monoclinic MgAg4 (space group C2/m) was studied in DFT (r2SCAN), where its lightness (L*) equals 95, its CIE a* equals -1, its CIE b* equals 13 and its CIE 1976 a,b chroma equals 13.

orthorhombic Ba3LaSb2 (space group Immm) was studied in r2SCAN+rVV10, where its largest atom-resolved magnetic moment equals 0.44 μB, its magnetisation μ0M equals 0.00 T, its Fermi-level spin polarization magnitude equals 0.00 % and its energetic preference for ferromagnetism over the lowest-lying alternative ordering equals -38 meV per magnetic atom.

tetragonal FeInAl2 (space group I4/mmm) was studied in DFT (r2SCAN) (remark: doubtful), where its softest optical mode frequency at q = 0 (negative if unstable) equals 106.7 cm^-1.

orthorhombic Fr2NiSe2 (space group Immm) was studied in r2SCAN+rVV10, where its electron density-of-states effective mass equals 4.6 mₑ, its effective density of states at the conduction band edge at 300 K equals 2.5e+20 cm⁻³, its energy separation between the two lowest conduction bands equals 1.53 eV, its mh* equals 1.6 mₑ, its m*_DOS,h equals 1.5 mₑ and its effective density of states for holes at T = 300 K equals 4.7e+19 cm⁻³.